| Compound | Space group | System | Theory | Result |
|---|---|---|---|---|
| LiAl(NH2)4 | P21/c | - | r²SCAN+rVV10 | in-plane electron effective mass 0.50 m_e; DOS effective mass m_d* of the conduction band 0.49 m_e; N_c at 300 K 8.7e+18 per cm³; E_CB2 − E_CB1 1.46 eV; hole effective mass 11 m_e; hole eff. mass (in-plane) 14 m_e |
| Ta4CuSi | #97 | - | r2SCAN | magnitude of the Cu quadrupole coupling constant 16.4 MHz; highest NQR transition frequency for Cu 8.21 MHz; EFG V_zz (Si) 2.21 ×10²¹ V/m²; η_Q(Si) 0.00 |
| ordered Sn0.125Ge0.25Si0.625 | #25 | - | LDA | volume per atom 21.8 Å^3/atom |
| NbRuTe | R-3m | - | r²SCAN+rVV10 | resistivity–mean free path product along the worst axis 140 ×10⁻¹⁶ Ω m² |
| InCrF3 | C2/m | - | r²SCAN+U+rVV10 | Curie-Weiss temperature θ_CW 10 K |
| Rb2VI2Cl4 | #139 | - | r²SCAN+U+rVV10 shifted to the HSE06 gap | n(E ⊥ c) at 589 nm 1.84; index of refraction along c at a wavelength of 589 nm 1.87 |
| Na2Tl2PdO6 | #12 | - | r2SCAN | occupation n_6s per Tl atom 0.9; Tl 6s-band center vs. VBM (occupied states) -4.99 eV; occupation n_6p per Tl atom 0.7; Tl 6p-band center vs. VBM (occupied states) -2.96 eV; occupation n_4d per Pd atom 7.9; Pd 4d-band center vs. VBM (occupied states) -3.42 eV |
| ErVB4 | Pbam | - | r2SCAN | reflectivity for light of wavelength 450 nm 45 %; reflectivity for light of wavelength 550 nm 47 %; reflectivity for light of wavelength 633 nm 47 %; reflectivity for light of wavelength 650 nm 48 % |
| SnPbGe3Si3 | #6 | (001)-plane biaxial strain: -1% | PET-OMAD-S (machine-learned potential) | energy relative to the unstrained structure 1.777 meV atom⁻¹; average in-plane normal stress (+ tensile, − compressive) -1.156 GPa |
| BaGe2P2 | P42mc | - | r2SCAN | P 3p-band center vs. VBM (occupied states) -2.40 eV |
| ZnGeO3 | #38 | under uniaxial strain of +1% in the [010] direction | HSEsol | computed band gap 3.20 eV |
| NbRhZn | #189 | - | r2SCAN | minimum Rh–Zn interatomic distance 2.61 angstrom; minimum Nb–Rh interatomic distance 2.71 angstrom |